| compound | symmetry | system | theory | result |
|---|---|---|---|---|
| rhombohedral perovskite LaAlO$_3$ | - | F–vacancy defect pair (F$_\text{O}$–Vac$_\text{O}$) | DFT (r2SCAN) | minimum energy found with respect to the nearest pair for charge +3 and defect–defect distance 3.57 Å -0.15 eV; minimum energy found with respect to the nearest pair for charge +3 and defect–defect distance 4.03 Å -0.16 eV; minimum energy found with respect to the nearest pair for charge +3 and defect–defect distance 4.56 Å -0.12 eV; minimum energy found with respect to the nearest pair for charge +3 and defect–defect distance 4.74 Å -0.13 eV; minimum energy found with respect to the nearest pair for charge +3 and defect–defect distance 4.93 Å -0.14 eV; minimum energy found with respect to the nearest pair for charge +3 and defect–defect distance 5.36 Å -0.11 eV |
| monoclinic HfO$_2$ | - | Ca–vacancy defect pair (Ca$_\text{Hf}$–Vac$_\text{O}$) | DFT (r2SCAN) | minimum energy found with respect to the nearest pair for charge 0 and defect–defect distance 3.57 Å 0.76 eV; minimum energy found with respect to the nearest pair for charge 0 and defect–defect distance 3.73 Å 1.02 eV; minimum energy found with respect to the nearest pair for charge 0 and defect–defect distance 3.92 Å 0.87 eV; minimum energy found with respect to the nearest pair for charge 0 and defect–defect distance 4.28 Å 0.98 eV; minimum energy found with respect to the nearest pair for charge 0 and defect–defect distance 4.52 Å 0.92 eV; minimum energy found with respect to the nearest pair for charge 0 and defect–defect distance 4.77 Å 0.86 eV |
| c-Si | - | N–Sn defect pair (N$_\text{Si}$–Sn$_\text{Si}$) | DFT (r2SCAN) | minimum energy found with respect to the nearest pair for charge +1 and defect–defect distance 3.85 Å 0.55 eV; minimum energy found with respect to the nearest pair for charge +1 and defect–defect distance 4.52 Å 0.72 eV; minimum energy found with respect to the nearest pair for charge +1 and defect–defect distance 5.45 Å 0.67 eV |
| 4H-SiC | P63mc | Cl on C's site next to Sc on Si's site | DFT (r2SCAN) | minimum energy found with respect to the nearest pair for charge +2 and defect–defect distance 3.15 Å 0.52 eV; minimum energy found with respect to the nearest pair for charge +2 and defect–defect distance 3.61 Å 1.07 eV; minimum energy found with respect to the nearest pair for charge +2 and defect–defect distance 4.4 Å 1.30 eV |
| wurtzite GaN | P6$_3$mc, hexagonal | Ca–Li defect pair (Ca$_\text{Ga}$–Li$_\text{Ga}$) | DFT (r2SCAN) | minimum energy found with respect to the nearest pair for charge -3 and defect–defect distance 4.5 Å -0.37 eV |
| zinc-blende GaAs | F-43m | Sn on Ga's site next to Te on As's site | DFT (r2SCAN) | minimum energy found with respect to the nearest pair for charge +2 and defect–defect distance 4.7 Å -0.24 eV |
| rutile GeO$_2$ | P4$_2$/mnm, tetragonal | As–F defect pair (As$_\text{Ge}$–F$_\text{O}$) | DFT (r2SCAN) | minimum energy found with respect to the nearest pair for charge +2 and defect–defect distance 3.35 Å -0.28 eV; minimum energy found with respect to the nearest pair for charge +2 and defect–defect distance 3.45 Å -0.23 eV; minimum energy found with respect to the nearest pair for charge +2 and defect–defect distance 3.93 Å -0.32 eV; minimum energy found with respect to the nearest pair for charge +2 and defect–defect distance 4.33 Å -0.23 eV; minimum energy found with respect to the nearest pair for charge +2 and defect–defect distance 4.41 Å -0.29 eV |